vdW-DF3-opt1 gives ZrTe in P4/nmm a cell volume V of 97.95 Å³ and a number of atoms in the cell of 4.
optPBE-vdW gives RuPtO₄ in Cmmm a cell volume V of 133.0 Å³ and a number of atoms in the cell of 12.
DFT-PBEsol gives FePdSn₃Pb in C2 a cell volume V of 241.2 Å³ and a number of atoms in the cell of 12.
DFT-PBEsol predicts that HfSn₃ in P4₂/mnm has a cell volume V (Z = 4) of 429.8 Å³.
DFT-PBEsol predicts that Sr2AlRhO6 in Fm-3m has a cell volume V (Z = 4) of 448.4 Å³.
DFT-r2SCAN gives YNbC2 in Pnma a cell volume V of 223.4 Å³, a number of atoms in the cell of 16 and a volume per atom of 13.96 Å³.
vdW-DF3-opt2 gives CrB-type VB a cell volume V (Z = 4) of 71.72 Å³.
DFT-r2SCAN gives Cs₃CuI₂F₃ in P1̄ a cell volume V of 626.6 Å³ and a number of atoms in the cell of 18.
DFT-r2SCAN gives BaCu₂Ga₂ in I4/mmm a cell volume V (10 atoms) of 210.8 Å³.
DFT-r2SCAN predicts that Mg₃In₂Ga₄ in C2/c has a cell volume V (36 atoms) of 731.2 Å³.
r2SCAN+D3(BJ) predicts that Al₂SeS in P3̄m1 has a cell volume V of 185.7 Å³ and a number of formula units Z of 2.
optPBE-vdW gives Ti2Sn2Te3SSe4 in P1 a cell volume V (12 atoms) of 395.5 Å³.
HSE03 predicts that Si4GeC3 in P-43m has a cell volume V of 101.0 Å³ and a number of formula units Z of 1.
DFT-PBEsol predicts that InTi₄NbO₄Te₂ in P4/mmm has a cell volume V of 201.4 Å³, a number of formula units Z of 1 and a volume per atom of 16.78 Å³.
PET-OMat-S (machine-learned potential) gives CrTiWN₃ in P3̄m1 a cell volume V of 114.6 Å³ and a number of atoms in the cell of 12.
rVV10 predicts that Ti2S4Br3Cl in P1 has a cell volume V of 237.5 Å³, a number of atoms in the cell of 10 and a volume per atom of 23.75 Å³.
DFT-r2SCAN predicts that CaGeSiO₅ in C2/c has a cell volume V (32 atoms) of 346.2 Å³ and a volume per atom of 10.82 Å³.
MACE-MPA-0 (machine-learned potential) predicts that LaCdSi in Cmcm has a cell volume V of 302.2 Å³, a number of atoms in the cell of 12 and a volume per atom of 25.18 Å³.
Stillinger-Weber (force field) gives Cd3ZnTeS3 in R3m a cell volume V (hexagonal axes) of 615.4 Å³ and a number of atoms in the cell of 24.
PBE+D3(BJ) gives SC16 AlAs a cell volume V of 334.1 Å³, a number of formula units Z of 8 and a volume per atom of 20.88 Å³.
DFT (LDA) gives ScIn3 in Fm-3m a cell volume V (16 atoms) of 361.9 Å³.
DFT-r2SCAN gives RbK₂Rh₃F₁₂ in R3̄m a cell volume V (hexagonal axes, 54 atoms) of 857.0 Å³.
DFT-PBE gives RuMoSi₄ in Cmme a cell volume V of 323.7 Å³, a number of atoms in the cell of 24 and a volume per atom of 13.49 Å³.
DFT-r2SCAN predicts that ScMnRh₂ in P4/mmm has a cell volume V of 61.16 Å³ and a number of atoms in the cell of 4.